Computed values

With r2SCAN+rVV10, we obtain for monoclinic AgAuTe (space group C2/m, No. 12) an EFG tensor eigenvalue V_zz for Ag of 6.37 ×10²¹ V/m², a (V_xx − V_yy)/V_zz at the Ag site of 0.68, an EFG tensor eigenvalue V_zz for Te of -15.7 ×10²¹ V/m² and a (V_xx − V_yy)/V_zz at the Te site of 0.58.
With r2SCAN+U, we obtain for monoclinic Na2CrH2F8 (space group C2/m, No. 12) an EFG tensor eigenvalue V_zz for Na of 0.39 ×10²¹ V/m², a (V_xx − V_yy)/V_zz at the Na site of 0.04, a Na NQCC (absolute value) of 0.971 MHz, a highest-frequency Na NQR line of 0.486 MHz, an EFG tensor eigenvalue V_zz for Cr of -8.65 ×10²¹ V/m² and a (V_xx − V_yy)/V_zz at the Cr site of 0.03.
Calculations on monoclinic Li4MnGeO6 (space group C2, No. 5) with r2SCAN+U yield an EFG tensor eigenvalue V_zz for Mn of 0.71 ×10²¹ V/m², a (V_xx − V_yy)/V_zz at the Mn site of 0.28, a Mn NQCC (absolute value) of 5.70 MHz, a highest-frequency Mn NQR line of 1.69 MHz, an EFG tensor eigenvalue V_zz for Ge of 0.95 ×10²¹ V/m² and a (V_xx − V_yy)/V_zz at the Ge site of 0.44.
With r2SCAN+rVV10, we obtain for C21H15BrOS (space group P-1) an EFG tensor eigenvalue V_zz for O of 14.6 ×10²¹ V/m², a (V_xx − V_yy)/V_zz at the O site of 0.38, an O NQCC (absolute value) of 9.03 MHz, a highest-frequency O NQR line of 2.64 MHz, an EFG tensor eigenvalue V_zz for S of -27.1 ×10²¹ V/m² and a (V_xx − V_yy)/V_zz at the S site of 0.64.
Calculations on monoclinic In2Sn (space group C2/m, No. 12) with DFT-r2SCAN yield an EFG tensor eigenvalue V_zz for Sn of -5.37 ×10²¹ V/m² and a (V_xx − V_yy)/V_zz at the Sn site of 0.51.
Calculations on orthorhombic Mg8PdIn2 (space group Immm, No. 71) with DFT-r2SCAN yield an EFG tensor eigenvalue V_zz for Pd of 3.49 ×10²¹ V/m², a (V_xx − V_yy)/V_zz at the Pd site of 0.64, a Pd NQCC (absolute value) of 55.8 MHz, a highest-frequency Pd NQR line of 15.7 MHz, an EFG tensor eigenvalue V_zz for In of -3.91 ×10²¹ V/m² and a (V_xx − V_yy)/V_zz at the In site of 0.07.
With DFT-r2SCAN, we obtain for tetragonal KCaHF2 (space group P4/mmm, No. 123) an EFG tensor eigenvalue V_zz for K of 0.30 ×10²¹ V/m², a (V_xx − V_yy)/V_zz at the K site of 0.00, a K NQCC (absolute value) of 0.433 MHz, a highest-frequency K NQR line of 0.216 MHz, an EFG tensor eigenvalue V_zz for Ca of 1.79 ×10²¹ V/m² and a (V_xx − V_yy)/V_zz at the Ca site of 0.00.
With DFT-r2SCAN, we obtain for cubic NbPdCu4 (space group F-43m, No. 216) an EFG tensor eigenvalue V_zz for Nb of 0.00 ×10²¹ V/m², an EFG tensor eigenvalue V_zz for Pd of 0.00 ×10²¹ V/m², an EFG tensor eigenvalue V_zz for Cu of -4.39 ×10²¹ V/m², a (V_xx − V_yy)/V_zz at the Cu site of 0.00, a Cu NQCC (absolute value) of 23.3 MHz and a highest-frequency Cu NQR line of 11.7 MHz.
With DFT-r2SCAN, we obtain for tetragonal SrMnIrGe2 (space group I-4m2, No. 119) an EFG tensor eigenvalue V_zz for Sr of -3.48 ×10²¹ V/m², a (V_xx − V_yy)/V_zz at the Sr site of 0.17, a Sr NQCC (absolute value) of 25.7 MHz, a highest-frequency Sr NQR line of 4.27 MHz, an EFG tensor eigenvalue V_zz for Mn of 1.18 ×10²¹ V/m² and a (V_xx − V_yy)/V_zz at the Mn site of 0.58.
With DFT-r2SCAN, we obtain for orthorhombic K2Li14Pb3O14 (space group Immm, No. 71) an EFG tensor eigenvalue V_zz for K of -1.30 ×10²¹ V/m², a (V_xx − V_yy)/V_zz at the K site of 0.63, a K NQCC (absolute value) of 1.90 MHz and a highest-frequency K NQR line of 1.01 MHz.
Calculations on tetragonal SrCo2Sb2 (space group I4/mmm, No. 139) with DFT-r2SCAN yield an EFG tensor eigenvalue V_zz for Sr of -2.27 ×10²¹ V/m², a (V_xx − V_yy)/V_zz at the Sr site of 0.00, a Sr NQCC (absolute value) of 16.7 MHz, a highest-frequency Sr NQR line of 2.79 MHz, an EFG tensor eigenvalue V_zz for Co of -3.97 ×10²¹ V/m² and a (V_xx − V_yy)/V_zz at the Co site of 0.00.
Calculations on orthorhombic VPd3Pt2 (space group Cmmm, No. 65) with DFT-r2SCAN yield an EFG tensor eigenvalue V_zz for V of 3.26 ×10²¹ V/m², a V NQCC (absolute value) of 4.09 MHz and a highest-frequency V NQR line of 0.875 MHz.
With DFT-r2SCAN, we obtain for tetragonal ordered Ba0.75Ca0.25Au (space group P4/mmm, No. 123) an EFG tensor eigenvalue V_zz for Ca of 3.08 ×10²¹ V/m², a (V_xx − V_yy)/V_zz at the Ca site of 0.00, a Ca NQCC (absolute value) of 3.04 MHz and a highest-frequency Ca NQR line of 0.651 MHz.
Calculations on tetragonal Pt7GaGe2 (space group I4/mmm, No. 139) with DFT-r2SCAN yield an EFG tensor eigenvalue V_zz for Ga of -0.97 ×10²¹ V/m², a (V_xx − V_yy)/V_zz at the Ga site of 0.00, a Ga NQCC (absolute value) of 4.03 MHz, a highest-frequency Ga NQR line of 2.01 MHz and a (V_xx − V_yy)/V_zz at the Ge site of 0.00.
Calculations on trigonal MgAgAu2Zn2 (space group P-3m1, No. 164) with DFT-r2SCAN yield an EFG tensor eigenvalue V_zz for Mg of -0.60 ×10²¹ V/m², a (V_xx − V_yy)/V_zz at the Mg site of 0.00, a Mg NQCC (absolute value) of 2.89 MHz, a highest-frequency Mg NQR line of 0.867 MHz, an EFG tensor eigenvalue V_zz for Ag of 1.50 ×10²¹ V/m² and a (V_xx − V_yy)/V_zz at the Ag site of 0.00.
Calculations on monoclinic ZnSeO3 (space group P2_1/c, No. 14) with DFT-r2SCAN yield an EFG tensor eigenvalue V_zz for Zn of -2.69 ×10²¹ V/m², a (V_xx − V_yy)/V_zz at the Zn site of 0.33, a Zn NQCC (absolute value) of 7.95 MHz, a highest-frequency Zn NQR line of 2.34 MHz, an EFG tensor eigenvalue V_zz for Se of -35.0 ×10²¹ V/m² and a (V_xx − V_yy)/V_zz at the Se site of 0.14.
With DFT-r2SCAN, we obtain for tetragonal CaGeN2 (space group I-42d, No. 122) an EFG tensor eigenvalue V_zz for Ca of 5.38 ×10²¹ V/m², a (V_xx − V_yy)/V_zz at the Ca site of 0.00, a Ca NQCC (absolute value) of 5.31 MHz, a highest-frequency Ca NQR line of 1.14 MHz, an EFG tensor eigenvalue V_zz for Ge of 5.08 ×10²¹ V/m² and a (V_xx − V_yy)/V_zz at the Ge site of 0.00.
Calculations on monoclinic YAg2Au8 (space group C2/m, No. 12) with DFT-r2SCAN yield an EFG tensor eigenvalue V_zz for Y of 1.51 ×10²¹ V/m², a (V_xx − V_yy)/V_zz at the Y site of 0.59, an EFG tensor eigenvalue V_zz for Ag of -1.55 ×10²¹ V/m² and a (V_xx − V_yy)/V_zz at the Ag site of 0.17.
With r2SCAN+rVV10, we obtain for Sr8InBi5 (space group I-4) an EFG tensor eigenvalue V_zz for In of 2.75 ×10²¹ V/m², a (V_xx − V_yy)/V_zz at the In site of 0.00, an In NQCC (absolute value) of 51.3 MHz and a highest-frequency In NQR line of 8.55 MHz.
Calculations on tetragonal V8Ga (space group I4/mmm, No. 139) with DFT-r2SCAN yield an EFG tensor eigenvalue V_zz for Ga of 3.03 ×10²¹ V/m², a (V_xx − V_yy)/V_zz at the Ga site of 0.25, a Ga NQCC (absolute value) of 12.5 MHz and a highest-frequency Ga NQR line of 6.33 MHz.
Calculations on orthorhombic V2FeRh (space group Pmma, No. 51) with DFT-r2SCAN yield an EFG tensor eigenvalue V_zz for Fe of 1.26 ×10²¹ V/m², a (V_xx − V_yy)/V_zz at the Fe site of 0.44, an EFG tensor eigenvalue V_zz for Rh of 2.97 ×10²¹ V/m² and a (V_xx − V_yy)/V_zz at the Rh site of 0.27.
Calculations on tetragonal Mo2Ru5SiB2 (space group P4/mbm, No. 127) with DFT-r2SCAN yield an EFG tensor eigenvalue V_zz for Mo of -8.36 ×10²¹ V/m², a (V_xx − V_yy)/V_zz at the Mo site of 0.85, a Mo NQCC (absolute value) of 4.45 MHz, a highest-frequency Mo NQR line of 1.21 MHz, an EFG tensor eigenvalue V_zz for Si of 2.24 ×10²¹ V/m² and a (V_xx − V_yy)/V_zz at the Si site of 0.00.
Calculations on orthorhombic C2H6N2O (space group P2_12_12_1, No. 19) with r2SCAN+rVV10 yield an EFG tensor eigenvalue V_zz for O of 20.3 ×10²¹ V/m², a (V_xx − V_yy)/V_zz at the O site of 0.75, an O NQCC (absolute value) of 12.6 MHz and a highest-frequency O NQR line of 3.47 MHz.
Calculations on orthorhombic CoPt2 (space group Pnma, No. 62) with DFT-r2SCAN yield an EFG tensor eigenvalue V_zz for Co of -4.46 ×10²¹ V/m², a (V_xx − V_yy)/V_zz at the Co site of 0.07, a Co NQCC (absolute value) of 45.3 MHz and a highest-frequency Co NQR line of 9.70 MHz.